First-principles data

According to PBE+D3(BJ), 1T-PtSe2 (space group P-3m1) has a cell volume (Z = 1) of 59.34 Å³. According to r²SCAN, red lead (O4Pb3) has a volume of the unit cell (Z = 4) of 525.6 Å³. According to PET-OMAD-S (machine-learned potential), the copper aluminum telluride CuAlTe2 (space group P3m1) has a unit-cell volume of 108.5 Å³ and a number of formula units Z of 1. At the r²SCAN level, Sc6Zn3Al intermetallic (space group P2_1/m) shows a unit-cell volume (Z = 2) of 398.0 Å³. At the PET-OMat-S (machine-learned potential) level, PtPdSi2 (space group P4/mmm) shows a volume of the conventional unit cell of 57.61 Å³ and a number of formula units Z of 1. According to r²SCAN, layered perovskite NaO4TiY (space group Pbcm) has a unit cell volume (Z = 4) of 348.3 Å³ and a volume per atom of 12.44 Å³. At the TM level, PNSe (space group P32) shows a cell volume V of 163.2 Å³ and a number of formula units Z of 3. According to r²SCAN, LaMnSiN (space group P4/nmm) has a volume of the unit cell (8 atoms) of 129.6 Å³.